formula  symmetry  system  method  remark  result
Zn4Te3Se  P-43m  Co replacing Zn (Co_Zn)  r²SCAN+rVV10 with HSE06 band edges  -  transition level above valence band (0/-1) 1.41 eV; transition level below conduction band (0/-1) 0.68 eV
diamond cubic silicon  Fd-3m  Al–Ga complex (Al_Si–Ga_Si)  HSE06  -  transition level above valence band (0/-1) 0.48 eV; transition level below conduction band (0/-1) 0.66 eV; transition level above valence band (-1/-2) 0.95 eV; transition level below conduction band (-1/-2) 0.19 eV
α-quartz silica  -  Hf–N complex (Hf_Si–N_O)  r²SCAN  the host may rearrange around Hf_Si–N_O(+4); Hf_Si–N_O(+4) may not be converged; Hf_Si–N_O(+3) may not be converged  transition level above valence band (+4/+3) -0.79 eV
wurtzite beryllium oxide  -  Mg replacing Be (Mg_Be)  DD-RSH-CAM  -  transition level above valence band (0/-2) 10.77 eV; transition level below conduction band (0/-2) 0.94 eV